Calculated properties

1. K₆H₂Cl₃F (C2/m, #12): r²SCAN+rVV10 DOS effective mass md* of the conduction band 1.5 m₀, Nc at 300 K 4.6e+19 per cm³, energy difference between the first and second conduction bands 0.01 eV, mh 9.9 m₀, effective hole mass for density of states calculations 14 m₀, VB effective density of states at 300 K 1.3e+21 per cm³
2. PdSiSe₃ (C2/m, #12): r²SCAN+rVV10 DOS effective mass md* of the conduction band 0.78 m₀, Nc at 300 K 1.7e+19 per cm³, energy difference between the first and second conduction bands 0.28 eV, mh 1.3 m₀, effective hole mass for density of states calculations 1.9 m₀, VB effective density of states at 300 K 6.5e+19 per cm³
3. tetragonal U₃Si: DFT (r2SCAN) Re(ε) at 633 nm -8.8, imaginary relative permittivity (2nk) at 633 nm 34
4. Ag₂Mn₂Fe(PO₄)₃ (C2, #5): r²SCAN+U valence band edge splitting ΔEv between spin channels 0.31 eV, fully spin-polarised energy range at the bottom of the conduction band 1.40 eV
5. HfP₂S₆ (Fdd2, #43): r²SCAN+rVV10 elastic stiffness C11 17.0 GPa, elastic stiffness C12 9.4 GPa, elastic stiffness C13 3.6 GPa, elastic stiffness C22 22.8 GPa, elastic stiffness C23 15.7 GPa, elastic stiffness C33 53.2 GPa
6. Sr₃IrAu (C2/m, #12): DFT (r2SCAN) maximum sphere-projected spin moment 0.26 μB
7. AlInN₂(010) [wurtzite (10-10)] covered by Pd(100): r²SCAN+rVV10 (remark: this method failed a lab check: work of separation) work of separation (WoS) 2.99 J/m^2
8. BaZnO₂(101̄0) covered by TiSb₂(101): r²SCAN+rVV10 (remark: this method failed a lab check: work of separation) work of separation (WoS) 1.50 J/m^2
9. Sr₅Bi₃F (I4/mcm, #140): r²SCAN with spin–orbit coupling (remark: The undoped crystal's own electrons and holes change the coefficient by 10 μV/K or more up to 10¹⁸ per cm³ at 300 K, up to 10¹⁹ at 600 K and up to 10¹⁹ at 900 K, and the second set's often at heavier doping and lower temperature too. Those values hang on the gap, and on giving electrons and holes the same relaxation time. r2SCAN usually makes a gap too narrow. HSE06 gives these bands a gap of 0.01 eV) undoped electrical conductivity over relaxation time along the a axis at 300 K 0.14 ×10¹⁸ per Ω m s, undoped electrical conductivity over relaxation time along the a axis at 600 K 0.70 ×10¹⁸ per Ω m s, undoped electrical conductivity over relaxation time along the a axis at 900 K 1.9 ×10¹⁸ per Ω m s, relaxation-time-normalized electrical conductivity of the undoped crystal parallel to the c axis at 300 K 0.062 ×10¹⁸ per Ω m s, relaxation-time-normalized electrical conductivity of the undoped crystal parallel to the c axis at 600 K 0.38 ×10¹⁸ per Ω m s, relaxation-time-normalized electrical conductivity of the undoped crystal parallel to the c axis at 900 K 0.90 ×10¹⁸ per Ω m s
10. CaBeBCN (P4/mbm): DFT (r2SCAN) theoretical density 2.71 g/cm3, formation energy with respect to competing phases 14 meV per atom, E_coh per atom 5.73 eV per atom
11. AgGaSiSe4 (I-4), Si on Ga's site, in the growth that favours it most: r²SCAN+rVV10 with HSE06 band edges (remark: further charges may be stable) midgap formation energy 0.73 eV
12. Li₂TlSbO₄ (I4̄2m, #121): hybrid DFT (HSE06) single-crystal elastic constant C13 38.12 GPa, single-crystal elastic constant C33 60.67 GPa, single-crystal elastic constant C44 5.50 GPa, ν_VRH 0.394, polycrystalline longitudinal elastic wave velocity vl 3.425 km/s, transverse sound velocity vt of the polycrystalline aggregate 1.433 km/s